Within the study of adsorption in HSE06 (starting from r²SCAN's structures), the (001) surface of tetragonal ordered Hf0.8Ti0.2C (space group I4/m) is found to have an O adsorption energy (HSE06) of 0.062 eV.

The (120) surface of orthorhombic ordered Sr0.5Ca1.5Ge0.5Si0.5 (space group Pmn21) was studied in the study of adsorption in HSE06 (starting from r²SCAN's structures) (remark: at this coverage), where its O adsorption energy (HSE06) equals -2.12 eV.